DFT results

With HSE, we obtain for Ba3W2O9 in R-3m a volume of the unit cell (hexagonal axes, Z = 3) of 596.1 Å³ and a volume per atom of 14.19 Å³.
Calculations on ordered Cs0.5K0.5AgO2 in C2 with SevenNet-l3i5 (machine-learned potential) yield a volume of the unit cell of 378.4 Å³, a number of atoms in the cell of 16 and a volume per atom of 23.65 Å³.
With HSE, we obtain for stannite Cu2ZnSiTe4 in I-42m a volume of the unit cell (16 atoms) of 430.1 Å³.
With r2SCAN+rVV10, we obtain for Sc2Te3 in P2/m a volume of the unit cell (Z = 8) of 1197 Å³.
Calculations on F2 H1 In1 in C2/m with r²SCAN yield a volume of the unit cell of 150.1 Å³, a number of formula units Z of 2 and a volume per atom of 18.77 Å³.
With HSE12s, we obtain for Ga4 Pd2 Sc1 in R-3m a volume of the unit cell (hexagonal axes, Z = 3) of 352.1 Å³ and a volume per atom of 16.76 Å³.
Calculations on indium (In) in Cmcm with r²SCAN yield a volume of the unit cell (4 atoms) of 106.3 Å³.
Calculations on LaAu2InO4 in P4mm with r²SCAN yield a volume of the unit cell (Z = 1) of 128.5 Å³.
With r²SCAN, we obtain for MgHgSi2As4 in Ama2 a volume of the unit cell of 768.5 Å³ and a number of formula units Z of 4.
With GGA-PBEsol, we obtain for bismuth thiophosphate (BiPS4) in Cmcm a volume of the unit cell of 590.5 Å³ and a number of atoms in the cell of 24.
Calculations on Al1 Ir3 V2 in P4/mmm with PET-OMat-S (machine-learned potential) yield a volume of the unit cell of 83.32 Å³ and a number of formula units Z of 1.
With MACE-MPA-0 (machine-learned potential), we obtain for In2 N1 P1 in P-4m2 a volume of the unit cell of 81.83 Å³ and a number of atoms in the cell of 4.
With r²SCAN, we obtain for B2 Nb3 in P4/mbm a volume of the unit cell of 127.0 Å³ and a number of atoms in the cell of 10.
With HSE, we obtain for Cu1 Ni1 Ru1 Ta1 in Pmmm a volume of the unit cell (4 atoms) of 52.66 Å³.
With r2SCAN+rVV10, we obtain for C10H10N4O6 in Fdd2 a volume of the unit cell of 2213 Å³ and a number of atoms in the cell of 240.
With r2SCAN+rVV10, we obtain for K3 Pa1 Se4 in Cmmm a volume of the unit cell of 504.2 Å³ and a number of atoms in the cell of 16.
With r²SCAN, we obtain for Ge16 Hf6 Sc1 Ta1 in Cmm2 a volume of the unit cell of 847.2 Å³ and a number of atoms in the cell of 48.
With MACE-MPA-0 (machine-learned potential), we obtain for ordered MgSi0.5Ge0.5O3 in Cm a volume of the unit cell of 199.1 Å³ and a number of atoms in the cell of 20.
With r²SCAN, we obtain for MgNi6Ga6 in Immm a volume of the unit cell (Z = 2) of 339.0 Å³.
Calculations on CdBe4S4Te in R3m with PET-OMat-S (machine-learned potential) yield a volume of the unit cell (hexagonal axes) of 540.2 Å³ and a number of atoms in the cell of 30.
Calculations on Ag1 Sm1 Te2 in P-3m1 with r²SCAN yield a volume of the unit cell (4 atoms) of 118.9 Å³ and a volume per atom of 29.72 Å³.
Calculations on ordered Zr0.25Ti0.75Ga0.25Al0.75 in Pm with MACE-MPA-0 (machine-learned potential) yield a volume of the unit cell of 134.2 Å³ and a number of atoms in the cell of 8.
With r²SCAN, we obtain for GdSbO3 in Pnma a volume of the unit cell (20 atoms) of 307.6 Å³.
Calculations on MoGeSi in I4mm with r²SCAN yield a volume of the unit cell of 85.14 Å³ and a number of atoms in the cell of 6.
Calculations on InAl4As4P in R3m with PET-MAD-S 1.6+D3(BJ) (machine-learned potential) yield a volume of the unit cell (hexagonal axes, 30 atoms) of 693.2 Å³ and a volume per atom of 23.11 Å³.
With PET-OMat-S (machine-learned potential), we obtain for ordered MoGe0.25Sn0.75 in P-43m a volume of the unit cell (8 atoms) of 229.0 Å³.
With r2SCAN+U, we obtain for Cr1 O2 Sr1 in Cmcm a volume of the unit cell (16 atoms) of 234.9 Å³.
Calculations on Se1 Ta1 Te1 in P63mc with rev-vdW-DF2 yield a volume of the unit cell (Z = 2) of 147.9 Å³.
Calculations on As1 P1 S1 Sn1 in Pmn21 with r2SCAN+rVV10 yield a volume of the unit cell of 184.0 Å³, a number of atoms in the cell of 8 and a volume per atom of 23.00 Å³.
With rev-vdW-DF2, we obtain for Ge4SSeTe2 in Pm a volume of the unit cell (8 atoms) of 203.7 Å³.
With rev-vdW-DF2, we obtain for Cd1 Te2 Zn1 in Pmn21 a volume of the unit cell of 259.1 Å³, a number of formula units Z of 2 and a volume per atom of 32.39 Å³.
Calculations on Fe1 O6 Rh1 Tl2 in R3 with r2SCAN+U yield a volume of the unit cell (hexagonal axes, 30 atoms) of 351.9 Å³.